Crystal, Symmetry, Case, Functional, Remark, Result
silver tetrathiophosphate, No. 31, n-type carriers, r2SCAN + spin-orbit coupling, -, maximum PF/τ at 900 K with a Seebeck coefficient of at least 100 μV/K in magnitude 9.8 ×10¹⁰ W/(m K² s)
Ba1 La2 O10 Ti3, No. 63, p-type carriers, HSE06 + spin-orbit coupling, -, maximum power factor per unit relaxation time (PF/τ) at 300 K 14 ×10¹⁰ W/(m K² s); maximum power factor per unit relaxation time (PF/τ) at 600 K 24 ×10¹⁰ W/(m K² s); maximum power factor per unit relaxation time (PF/τ) at 900 K 29 ×10¹⁰ W/(m K² s)
aluminum orthophosphate, No. 4, p-type carriers, HSE06 + spin-orbit coupling, -, maximum power factor per unit relaxation time (PF/τ) at 300 K 13 ×10¹⁰ W/(m K² s); maximum power factor per unit relaxation time (PF/τ) at 600 K 25 ×10¹⁰ W/(m K² s); maximum power factor per unit relaxation time (PF/τ) at 900 K 29 ×10¹⁰ W/(m K² s)
Cd2 Hg1 Se3, No. 9, p-type carriers, r2SCAN + spin-orbit coupling, "The undoped crystal's own electrons and holes change the coefficient by 10 μV/K or more up to 10¹⁸ per cm³ at 600 K and up to 10¹⁹ at 900 K, and the second set's often at heavier doping and lower temperature too. Those values, of which some even have their sign reversed, hang on the gap, and on giving electrons and holes the same relaxation time. r2SCAN usually makes a gap too narrow. HSE06 gives these bands a gap of 0.81 eV", maximum power factor per unit relaxation time (PF/τ) at 300 K 7.7 ×10¹⁰ W/(m K² s); maximum power factor per unit relaxation time (PF/τ) at 600 K 26 ×10¹⁰ W/(m K² s); maximum power factor per unit relaxation time (PF/τ) at 900 K 46 ×10¹⁰ W/(m K² s)
tetragonal molybdenum digermanide, -, n-type carriers, HSE06 + spin-orbit coupling, -, maximum power factor per unit relaxation time (PF/τ) at 300 K 8.3 ×10¹⁰ W/(m K² s); maximum power factor per unit relaxation time (PF/τ) at 600 K 25 ×10¹⁰ W/(m K² s); maximum power factor per unit relaxation time (PF/τ) at 900 K 45 ×10¹⁰ W/(m K² s)
Mg1 Nb4 O10, No. 1, n-type carriers, r2SCAN + spin-orbit coupling, "The undoped crystal's own electrons and holes change the coefficient by 10 μV/K or more up to 10¹⁹ per cm³ at 600 K and up to 10²⁰ at 900 K, and the second set's often at heavier doping and lower temperature too. Those values hang on the gap, and on giving electrons and holes the same relaxation time. r2SCAN usually makes a gap too narrow. HSE06 gives these bands a gap of 1.26 eV", maximum power factor per unit relaxation time (PF/τ) at 300 K 12 ×10¹⁰ W/(m K² s); maximum power factor per unit relaxation time (PF/τ) at 600 K 25 ×10¹⁰ W/(m K² s); maximum power factor per unit relaxation time (PF/τ) at 900 K 33 ×10¹⁰ W/(m K² s)
N4 Si1 Sn1 Zn2, No. 82, n-type carriers, r2SCAN + spin-orbit coupling, -, maximum power factor per unit relaxation time (PF/τ) at 300 K 1.9 ×10¹⁰ W/(m K² s); maximum power factor per unit relaxation time (PF/τ) at 600 K 5.1 ×10¹⁰ W/(m K² s); maximum power factor per unit relaxation time (PF/τ) at 900 K 9.2 ×10¹⁰ W/(m K² s)
InPS4, I-4, electrons, r2SCAN + spin-orbit coupling, -, maximum power factor per unit relaxation time (PF/τ) at 300 K 12 ×10¹⁰ W/(m K² s); maximum power factor per unit relaxation time (PF/τ) at 600 K 27 ×10¹⁰ W/(m K² s); maximum power factor per unit relaxation time (PF/τ) at 900 K 35 ×10¹⁰ W/(m K² s)